DFT results

Q: What does r²SCAN+U give for Mg2MnNb2O8 (C2/c) (at 300 K)?
A: The phonon frequency below which 50% of the heat is carried is 72 cm-1 and the phonon frequency below which 90% of the heat is carried is 259 cm-1.

Q: What does r²SCAN give for the (111) face of CuPd₂Mg (Fm-3m, no. 225) (outermost layer a half layer of Mg, subsurface Pd)?
A: The mean of the two principal surface stresses (tension positive) is 1.6 N/m.

Task: estimate the r²SCAN result for AuNi₃N (Pm-3m, no. 221).
Answer: unscreened Drude plasma frequency ħω_p 4.17 eV, solar energy absorption of an opaque layer 47 %, VLT (10 nm film) 39 % and interband ε2 averaged over 800–2500 nm 30

Task: estimate the r²SCAN result for Pd₄Cu₃O₁₂ (Im-3, no. 204).
Answer: absolute value of eQV_zz/h at the oxygen nucleus 11.9 MHz and highest pure quadrupole resonance frequency of oxygen 3.53 MHz

Task: estimate the TASK result for AgRbC₂ (P4₂/mmc, no. 131).
Answer: CBM effective mass 0.40 m_0

Task: estimate the HSE result for ordered Mg₀.₂₅Cd₀.₇₅S₀.₇₅Se₀.₂₅ (P3m1, no. 156) (external pressure of 3 GPa) (remark: without LO-TO splitting).
Answer: maximum zone-center phonon frequency (no LO-TO splitting) 338 cm-1

Task: estimate the r²SCAN result for FeMn₃Hf₂ (R-3m, no. 166).
Answer: shear modulus 76.9 GPa, E 186 GPa, Poisson ratio 0.21, ρ 10.5 g/cm³, bulk modulus −V(∂P/∂V) 106 GPa and A^U 0.09

Q: What does r²SCAN+rVV10 shifted to the HSE06 gap give for C₁₃H₁₁N₃O₅ (P2₁, no. 4)?
A: The principal refractive index at 589 nm (axis inclined 36° to c) is 1.55, the n (E ∥ b, λ = 589 nm) is 1.87 and the RI at 589 nm (vibration direction 52° from a) is 2.02.

Q: What does r²SCAN give for vlodavetsite (Ca₂Al(SO₄)₂ClF₂·4H₂O)?
A: The bulk modulus is 46 GPa.

Q: What does r²SCAN+rVV10 give for Bi₃AgPd₄Sr₂ (P-4m2, no. 115)?
A: The interband part of Im ε(ω) at a photon energy of 0.5 eV is 56, the interband part of Im ε(ω) at a photon energy of 0.75 eV is 28, the interband part of Im ε(ω) at a photon energy of 1 eV is 27, the interband part of Im ε(ω) at a photon energy of 1.25 eV is 16, the interband part of Im ε(ω) at a photon energy of 1.5 eV is 13 and the interband part of Im ε(ω) at a photon energy of 2 eV is 12.

Q: What does r²SCAN give for Rb2AuF (Cmcm)?
A: The lowest zone-center optical phonon frequency (negative if imaginary) is -55.23 cm-1.

Q: What does GGA-PBEsol give for La2Be2GeSi (P63mc)?
A: The E_f is -0.60 eV per atom.

Task: estimate the r²SCAN result for Bi₂HoO₄Br (P4/mmm, no. 123).
Answer: vibrational Helmholtz free energy at 50 K 46 meV per atom, vibrational Helmholtz free energy at 100 K 43 meV per atom, vibrational Helmholtz free energy at 200 K 27 meV per atom, vibrational Helmholtz free energy at 298 K 2 meV per atom, vibrational Helmholtz free energy at 600 K -115 meV per atom and vibrational Helmholtz free energy at 1000 K -328 meV per atom

Q: What does r²SCAN give for Ni₁₂CrGe₃ (P4/mmm, no. 123)?
A: The logarithmic derivative of the magnetic moment with respect to volume is 3.09 and the bulk modulus −V(∂P/∂V) is 210 GPa.

Q: What does r²SCAN + SOC give for hole carriers in Ge₂TeS₂ (Cc, no. 9)?
A: The peak thermoelectric power factor per relaxation time at room temperature is 10 ×10¹⁰ W/(m K² s), the peak thermoelectric power factor per relaxation time at 600 K is 24 ×10¹⁰ W/(m K² s) and the peak thermoelectric power factor per relaxation time at 900 K is 33 ×10¹⁰ W/(m K² s).

Q: What does B3LYP+SOC give for CdAg₂SiSe₄ (I-42m, no. 121) (-1% [001] uniaxial strain)?
A: The calculated lowest direct bandgap is 1.464 eV, the ΔE vs. the undeformed cell is 0.270 meV per atom and the uniaxial normal stress (compression negative) is -0.320 GPa.

Task: estimate the OFR2 result for CoPtCu5 (Cm).
Answer: calculated bandgap 0.00 eV

Q: What does r²SCAN shifted to the HSE06 gap give for TaPaTl₂O₈ (Cmmm, no. 65)?
A: The RI (long-wavelength limit) is 2.19, the optical permittivity ε_opt is 4.81, the refractive index n (λ = 589 nm) is 2.27, the long-wavelength birefringence is 0.213, the birefringence at a wavelength of 589 nm is 0.225 and the Abbe number Vd is 21.

Task: estimate the MACE-MPA-0 (machine-learned potential) result for Nb3CoAl3Ge2 (P-62m).
Answer: lowest zone-center optical phonon frequency (negative if imaginary) 92.33 cm-1

Task: estimate the r²SCAN+rVV10 result for ZrS2 (R-3m) (at 300 K).
Answer: intragrain lattice thermal conductivity along a for a grain size of 100 nm 8.3 W m⁻¹ K⁻¹, b-axis κph within one 100 nm crystallite 8.3 W m⁻¹ K⁻¹ and intragrain lattice thermal conductivity along c for a grain size of 100 nm 1.3 W m⁻¹ K⁻¹

Task: estimate the r²SCAN result for Ir₃Hf₂Ca (P4/mmm, no. 123).
Answer: spectral position of the reflectivity minimum 480 nm and reflectance at the dip 34 %

Task: estimate the r²SCAN+U result for URb₂I₂Br₄ (C2/m, no. 12).
Answer: CBM effective mass 7.70 m_0

Q: What does HSE give for ScGaN2 (P4mm)?
A: The E_f is -1.04 eV per atom.

Task: estimate the PBE0 result for Ca₂BaSeO₆ (R-3, no. 148) (biaxial ε∥ = +1%, (0001) plane).
Answer: V/N 14.3 Å^3/atom

Q: What does HSE give for Ru₂O₅ (C2/m, no. 12)?
A: The calculated bandgap is 1.71 eV.

Task: estimate the HSE06 + SOC result for β-AuSe (C2/m).
Answer: zero-doping Seebeck coefficient at room temperature in the third most conductive principal direction 188 uV/K, zero-doping Seebeck coefficient at 600 K in the third most conductive principal direction 125 uV/K and zero-doping Seebeck coefficient at 900 K in the third most conductive principal direction 81 uV/K

Q: What does r²SCAN with HSE06 band edges give for a F_O center in MoErO₄F (P2₁/c, no. 14) (Wyckoff 4e, fractional coordinates (0.31, 0.22, 0.29), defect formation energy minimized over allowed chemical potentials) (remark: further charges may be stable)?
A: The formation energy at the VBM for charge state +1 is -2.17 eV and the formation energy at the VBM for charge state 0 is 1.70 eV.

Task: estimate the r²SCAN result for LaSiBO₅ stillwellite (P3₁, no. 144) (remark: signs depend on the cell's orientation).
Answer: piezoelectric coefficient d11 1.8 pC/N, piezoelectric coefficient d14 1.0 pC/N, piezoelectric coefficient d15 1.2 pC/N, piezoelectric coefficient d22 0.0 pC/N, piezoelectric coefficient d31 2.8 pC/N and piezoelectric coefficient d33 -3.6 pC/N

Task: estimate the vdW-DF-C09 result for a Sn_Al center in ordered In₀.₂₅Ga₀.₅Al₀.₂₅P (I-4, no. 82) (site fraction 1/5) (remark: doubtful: it includes the strain energy of another functional's geometry).
Answer: energy of substitution 2.19 eV

Task: estimate the rVV10 result for B substituting for Ge in orthorhombic CuGeO3 (Pmma) (1 in 8) (remark: not the ground state).
Answer: total magnetization of the cell 7 μB and max. atomic spin moment ms 0.584 μB

Task: estimate the r²SCAN result for BiIrPb₂O₆ (R-3, no. 148).
Answer: bulk modulus 119 GPa

Task: estimate the LDA (VWN) result for C40 vanadium disilicide (P6₂22, no. 180).
Answer: average DOS within approximately ±0.2 eV of the Fermi level 0.581 states/eV per atom